{"compound": "KNi₃TlS₂", "space_group": "R3̄m, #166", "method": "r2SCAN+rVV10", "largest atomic magnetic moment [Bohr magnetons]": 0.39, "magnetization [T]": 0.00, "magnitude of the spin polarization at the Fermi level [%]": 39, "E(lowest non-FM order) − E(FM) [meV per magnetic atom]": -14.4}
{"compound": "CdZnS2", "space_group": "Pna21", "method": "r²SCAN", "calculated band gap [eV]": 2.1}
{"compound": "AlBN₂", "space_group": "P4̄m2, #115", "system": "ε_biax = +1% in the (110) plane", "method": "GGA-PBEsol", "cell length a [Å]": 2.797, "cell parameter along the c axis [Å]": 4.170, "crystallographic density Dx [g/cc]": 3.351, "mean nearest-neighbour distance [Å]": 1.699, "shortest Al–neighbor distance in the first coordination shell [Å]": 1.851, "maximum distance from Al to its first-shell neighbors [Å]": 1.851}
{"compound": "B₃AsSe₆", "space_group": "Pa3̄, #205", "method": "r²SCAN", "net magnetization [μB/atom]": 0.0}
{"compound": "Li2ZnGa", "space_group": "F-43m", "method": "phonons alone in PBEsol, at 300 K", "electron mean free path at 300 K [nm]": 15.8}
{"compound": "ErNiBC", "space_group": "P4/nmm, #129", "method": "r²SCAN", "volume per atom [Å³ per atom]": 12}
{"compound": "NiCrF₆", "space_group": "R3̄, #148", "method": "r2SCAN+U+rVV10 fit to orders", "magnon bandwidth W from a fit to the energies of magnetic configurations [meV]": 22, "θCW (fit to energies of magnetic configurations) [K]": -70}
{"compound": "BiBO₃", "space_group": "Pna2₁, #33", "method": "HSE", "calculated Eg^dir [eV]": 4.25}
{"compound": "Mg₂FeH₆", "space_group": "Fm3̄m, #225", "observed": "density = 2.74 g/cm³", "method": "r²SCAN", "crystallographic density Dx [g/cc]": 2.85, "formation energy with respect to competing phases [meV per atom]": -132, "cohesive energy of the solid [eV per atom]": 2.78}
{"compound": "Tl₂CoBr₄", "space_group": "P2₁/m, #11", "method": "r2SCAN+U+rVV10", "volume per atom [Å³ per atom]": 32}
{"compound": "Cs₂PoI₆", "space_group": "Fm3̄m, #225", "method": "G0W0 from r2SCAN (with r2SCAN's spin-orbit coupling added)", "minimum vertical band gap from one-shot GW with spin-orbit coupling [eV]": 2.33, "calculated energy difference between the lowest direct and fundamental quasiparticle gaps (G₀W₀ including spin–orbit coupling) [eV]": 0.10}
{"compound": "MgO", "space_group": "Fm-3m", "system": "-0.5% biaxial strain in the (001) plane", "method": "rigid-ion Morse (force field)", "elastic strain energy [meV per atom]": 0.495, "average in-plane stress (tensile positive) [GPa]": -1.684}
{"compound": "ZrRuAs", "space_group": "P-62m", "method": "r²SCAN", "net magnetization [μB/atom]": 0.0}
{"compound": "Cd2BeSeTe2", "space_group": "I-4m2", "method": "B3LYP", "calculated lowest direct band-gap energy E_dir [eV]": 2.193}
{"compound": "C11b HfPd₂", "method": "rSCAN", "calculated band gap [eV]": 0.0}
{"compound": "RaF₂", "space_group": "P4/nmm, #129", "method": "HSE", "calculated Eg^dir [eV]": 7.90}